First-principles data

MoNbSi (Pnma), at 15 GPa | PBEsol+DMFT | coefficient of the T-linear term in the electronic heat capacity 5.835 mJ/(mol K²)
CoTa₂ (I4/mcm), -1.5% uniaxial strain along [110] | PBEsol+DMFT | coefficient of the T-linear term in the electronic heat capacity 6.066 mJ/(mol K²)
IrNi₂PtTi₂Zn₂ (P4̄m2) | PBEsol+DMFT | coefficient of the T-linear term in the electronic heat capacity 13.248 mJ/(mol K²)
Y3Rh2Ag (P4/mmm) | PBEsol+DMFT | coefficient of the T-linear term in the electronic heat capacity 8.880 mJ/(mol K²)
AlMoTi₂ (Fm3̄m), on the lattice of MoMn2Al | PBEsol+DMFT | coefficient of the T-linear term in the electronic heat capacity 7.964 mJ/(mol K²)
CrMoNi₁₀ (I4/mmm) | PBEsol+DMFT | coefficient of the T-linear term in the electronic heat capacity 127.6 mJ/(mol K²)
D022 Pt₃V (I4/mmm), +2.4% biaxial strain in the (001) plane | PBEsol+DMFT | coefficient of the T-linear term in the electronic heat capacity 13.800 mJ/(mol K²)
InRuSc (P6̄2m), (101̄0) face, 10.9 Å film | PBEsol+DMFT | coefficient of the T-linear term in the electronic heat capacity 5.016 mJ/(mol K²)
Al₃Co₂Fe₂Si (P4/mmm), P4/mmm order with 17% unlike pairs | PBEsol+DMFT | coefficient of the T-linear term in the electronic heat capacity 29.496 mJ/(mol K²)
Co₈Ir (I4/mmm) | PBEsol+DMFT | coefficient of the T-linear term in the electronic heat capacity 86.967 mJ/(mol K²)
ScNbP2 (P4/mmm) | PBEsol+DMFT | coefficient of the T-linear term in the electronic heat capacity 5.776 mJ/(mol K²)
Fe₂GaY₂ (Immm), on the lattice of Y2Ru2Ga | PBEsol+DMFT | coefficient of the T-linear term in the electronic heat capacity 50.15 mJ/(mol K²)
AgCo₇ (P6̄m2), +2.4% uniaxial strain along [11-20] | PBEsol+DMFT | coefficient of the T-linear term in the electronic heat capacity 176.48 mJ/(mol K²)
VW₃ (Immm) | PBEsol+DMFT | coefficient of the T-linear term in the electronic heat capacity 4.112 mJ/(mol K²)
HfNi₄Pt (F4̄3m) | PBEsol+DMFT | coefficient of the T-linear term in the electronic heat capacity 19.626 mJ/(mol K²)
HfRuSc₄ (P4/mmm) | PBEsol+DMFT | coefficient of the T-linear term in the electronic heat capacity 17.334 mJ/(mol K²)